First-principles data

We ran r²SCAN on orthorhombic Zr₄Nb₄Sn₃Ge (No. 38) and found that its mean Ge–neighbor distance (9 nearest neighbors) is 2.867 Å.